{"compound": "CaAgAuIn", "space_group": "F-43m", "method": "r²SCAN", "imaginary part of the interband dielectric function at 3 eV": 2.8, "imaginary part of the interband dielectric function at 5 eV": 6.5}
{"compound": "orthorhombic Ca₂AlGe", "space_group": "Amm2", "method": "r²SCAN", "imaginary part of the interband dielectric function at 0.5 eV": 2.4, "imaginary part of the interband dielectric function at 0.75 eV": 3.6, "imaginary part of the interband dielectric function at 1 eV": 9.7, "imaginary part of the interband dielectric function at 1.25 eV": 9.9, "imaginary part of the interband dielectric function at 1.5 eV": 16, "imaginary part of the interband dielectric function at 2 eV": 16}
{"compound": "orthorhombic Na₃AuGe₄", "space_group": "Pmmn", "method": "r²SCAN", "imaginary part of the interband dielectric function at 0.5 eV": 20, "imaginary part of the interband dielectric function at 0.75 eV": 19, "imaginary part of the interband dielectric function at 1 eV": 20, "imaginary part of the interband dielectric function at 1.25 eV": 15, "imaginary part of the interband dielectric function at 1.5 eV": 15, "imaginary part of the interband dielectric function at 2 eV": 11}
{"compound": "monoclinic Ca₃Ir₂Si₄", "space_group": "C2/m", "method": "r²SCAN", "imaginary part of the interband dielectric function at 0.5 eV": 37, "imaginary part of the interband dielectric function at 0.75 eV": 27, "imaginary part of the interband dielectric function at 1 eV": 21, "imaginary part of the interband dielectric function at 1.25 eV": 20, "imaginary part of the interband dielectric function at 1.5 eV": 16, "imaginary part of the interband dielectric function at 2 eV": 14}
{"compound": "orthorhombic Ag₆Au₂Sb", "space_group": "Immm", "method": "r²SCAN", "imaginary part of the interband dielectric function at 0.5 eV": 81, "imaginary part of the interband dielectric function at 0.75 eV": 61, "imaginary part of the interband dielectric function at 1 eV": 48, "imaginary part of the interband dielectric function at 1.25 eV": 38, "imaginary part of the interband dielectric function at 1.5 eV": 32, "imaginary part of the interband dielectric function at 2 eV": 13}
{"compound": "Au2GeSb", "space_group": "R-3m", "method": "r²SCAN", "imaginary part of the interband dielectric function at 0.5 eV": 112, "imaginary part of the interband dielectric function at 0.75 eV": 67, "imaginary part of the interband dielectric function at 1 eV": 35, "imaginary part of the interband dielectric function at 1.25 eV": 28, "imaginary part of the interband dielectric function at 1.5 eV": 27, "imaginary part of the interband dielectric function at 2 eV": 21}
{"compound": "Ga12Al6Ge", "space_group": "R-3", "method": "r²SCAN", "imaginary part of the interband dielectric function at 0.5 eV": 232, "imaginary part of the interband dielectric function at 0.75 eV": 126, "imaginary part of the interband dielectric function at 1 eV": 82, "imaginary part of the interband dielectric function at 1.25 eV": 58, "imaginary part of the interband dielectric function at 1.5 eV": 42, "imaginary part of the interband dielectric function at 2 eV": 24}
{"compound": "rhombohedral CoRhTe₆", "space_group": "R3̄", "method": "r²SCAN", "imaginary part of the interband dielectric function at 3 eV": 18, "imaginary part of the interband dielectric function at 5 eV": 3.5}